Computed values

1. Cr2CoAl2Si4 (I4/mmm, No. 139): r2SCAN meta-GGA ρ 5.05 g cm⁻³, formation energy ΔEcp relative to the most competing phases 50 meV atom⁻¹, cohesive energy Ec 4.45 eV per atom, density of states at the Fermi energy 0.09 per eV per atom